{"compound": "TiTlF₄", "space_group": "Imma, no. 74", "method": "r²SCAN", "magnetic moment [μB/formula unit]": 0.00}
{"compound": "AuSeO₃Br", "space_group": "P-1, no. 2", "method": "r²SCAN+rVV10", "total spin moment [μB/formula unit]": 0.00}
{"compound": "AlTiBi₂O₆", "space_group": "Amm2, no. 38", "method": "PBEsol", "remark": "another spin order may be lower", "total magnetic moment [μB per formula unit]": 0.52}
{"compound": "PdK₂Se₂", "space_group": "Cmc2₁, no. 36", "method": "r²SCAN", "net magnetic moment per formula unit [μB]": 0.00}
{"compound": "Ta2Ti2MoP5", "space_group": "P-6m2", "method": "r²SCAN", "remark": "another spin order may be lower", "magnetic moment per formula unit [μB]": 1.52}
{"compound": "Bi2MgSnO6", "space_group": "R3", "method": "r²SCAN+rVV10", "net magnetic moment [μB per formula unit]": 0.00}
{"compound": "TlNi", "space_group": "P6/mmm, no. 191", "method": "LDA", "net moment [μB per formula unit]": 0.00}
{"compound": "NiLaBa₂", "space_group": "P-3m1, no. 164", "method": "r²SCAN", "magnetic moment [μB/formula unit]": 0.17}
{"compound": "Ta2In2C", "space_group": "P63/mmc", "method": "r²SCAN", "total magnetic moment [μB per formula unit]": 0.00}
{"compound": "Ac₄P₃S", "space_group": "Cmmm, no. 65", "method": "r²SCAN", "total spin moment per formula unit [μB]": 0.00}
{"compound": "Ta2W2Co", "space_group": "I4/mmm", "method": "LDA", "remark": "not the ground state", "total spin moment [μB/formula unit]": 0.00}
{"compound": "TcTa", "space_group": "Pm-3m, no. 221", "method": "r²SCAN", "net moment [μB per formula unit]": 0.00}